First-principles data

DFT (r2SCAN) run on LaPdGa2Al (space group I-4m2) finished: field gradient Vzz (Al) = -1.09 ×10²¹ V/m², field gradient's asymmetry (Al) = 0.00, quadrupole coupling size (Al) = 3.86 MHz, highest NQR line (Al) = 1.16 MHz
DFT (r2SCAN) run on V4CSe5 (space group C2/m, no. 12) finished: field gradient Vzz (C) = -1.74 ×10²¹ V/m², field gradient's asymmetry (C) = 0.21
DFT (r2SCAN) run on Fr3PaF8 (space group I4/mmm) finished: field gradient Vzz (Pa) = 0.164 ×10²¹ V/m², field gradient's asymmetry (Pa) = 0.00, field gradient Vzz (F) = 5.07 ×10²¹ V/m², field gradient's asymmetry (F) = 0.04
r2SCAN+U run on KCr3(SO4)2(OH)6 (space group R-3m, no. 166) finished: field gradient Vzz (K) = -1.89 ×10²¹ V/m², field gradient's asymmetry (K) = 0.00, quadrupole coupling size (K) = 2.76 MHz, highest NQR line (K) = 1.38 MHz, field gradient Vzz (Cr) = 5.15 ×10²¹ V/m², field gradient's asymmetry (Cr) = 0.09
r2SCAN+rVV10 run on C8H10N4NiO6 (space group P21/c, no. 14) finished: field gradient Vzz (Ni) = -2.07 ×10²¹ V/m², field gradient's asymmetry (Ni) = 0.21, quadrupole coupling size (Ni) = 8.12 MHz, highest NQR line (Ni) = 4.09 MHz
r2SCAN+rVV10 run on RbK4CuAs2 (space group P63/mmc, no. 194) finished: field gradient Vzz (Rb) = 3.22 ×10²¹ V/m², field gradient's asymmetry (Rb) = 0.00, quadrupole coupling size (Rb) = 10.4 MHz, highest NQR line (Rb) = 5.19 MHz, field gradient Vzz (Cu) = -9.47 ×10²¹ V/m², field gradient's asymmetry (Cu) = 0.00
DFT (r2SCAN) run on Ta5WMn4 (space group P4/mmm) finished: field gradient Vzz (W) = 13.5 ×10²¹ V/m², field gradient's asymmetry (W) = 0.00
r2SCAN+rVV10 run on Ag3PbCl8 (space group Cm, no. 8) finished: field gradient Vzz (Pb) = 13.6 ×10²¹ V/m², field gradient's asymmetry (Pb) = 0.65